First-principles data

SrGeO3/Na0.5Ag0.5TaO3 heterostructure (substrate: SrGeO3(001)); a dielectric-dependent hybrid+SOC; hole barrier from the first layer into the second: -0.703 eV; calculated first layer's gap: 2.57 eV; calculated second layer's gap: 3.15 eV
PbZrO3/BaZr0.75Ti0.25O3 heterostructure (substrate: PbZrO3(001)); a dielectric-dependent hybrid+SOC; hole barrier from the first layer into the second: 0.962 eV; calculated first layer's gap: 3.495 eV; calculated second layer's gap: 4.289 eV
SrGeO3/K0.5Na0.5TaO3 heterostructure (substrate: SrTiO3(001)); a dielectric-dependent hybrid+SOC; hole barrier from the first layer into the second: 0.362 eV; calculated first layer's gap: 2.206 eV; calculated second layer's gap: 4.009 eV
KSbO3/Ba0.5Pb0.5Hf0.25Ti0.75O3 heterostructure (substrate: SrTiO3(001)); a dielectric-dependent hybrid+SOC; hole barrier from the first layer into the second: -1.217 eV; calculated first layer's gap: 1.436 eV; calculated second layer's gap: 2.580 eV
In0.125Ga0.875N/GaN heterostructure (substrate: ZnO(0001)); HSE06+SOC (remark: this method failed a lab check: barrier for holes); hole barrier from the first layer into the second: 0.056 eV
Ge/Al0.875Ga0.125As on GaAs(110); HSE06+SOC; hole barrier from the first layer into the second: 1.168 eV; calculated first layer's gap: 0.711 eV; calculated second layer's gap: 1.961 eV